Task: estimate the r2SCAN+rVV10 shifted to the HSE06 gap result for Sr5Sn2Te2 [Cmce].
Answer: index of refraction along a at a wavelength of 589 nm 3.59, real part of the refractive index for E ∥ b at 589 nm 5.85 and index of refraction along c at a wavelength of 589 nm 6.03

Q: What does r2SCAN give for V2GeC [P63/mmc]?
A: The highest phonon energy ħω_max is 83 meV.

Task: estimate the r2SCAN+rVV10 result for the SrAs3 (1 1 0) surface [C2/m] (As termination above Sr).
Answer: work function Φ 3.84 eV

Task: estimate the MACE-MPA-0 (machine-learned potential) result for V2NbFe [P4/mmm].
Answer: lowest optical phonon frequency at Γ (imaginary shown as negative) 126.8 1/cm

Q: What does r2SCAN+DMFT at 600 K with a fixed double counting give for CrMnSi4 [P6_222] (double counting: fixed, bands: r2scan, kelvin: 600)?
A: The relative resistivity variation (assumed scattering rate 1/τ → 0.1/τ) is 56 %.

Q: What does r2SCAN and r2SCAN+rVV10 give for Tl2PbZrS4 [C2/c]?
A: The static dielectric constant is 34.9.

Q: What does r2SCAN+rVV10 give for the B3S3Cl3 (0001) surface [P6_3/m]?
A: The surface ionization energy is 7.28 eV.

Task: estimate the r2SCAN+rVV10 result for Sr3ScAs3 [Cmce].
Answer: formation energy relative to the convex hull 47 meV atom⁻¹, energy of cohesion 4.15 eV/atom and ρ_calc 4.17 g/cm^3